Calculated properties

- Cd5S3Te2 [No. 44], +1.5% biaxial strain in the (010) plane: DFT (r2SCAN) average in-plane stress (tensile positive) 1.177 GPa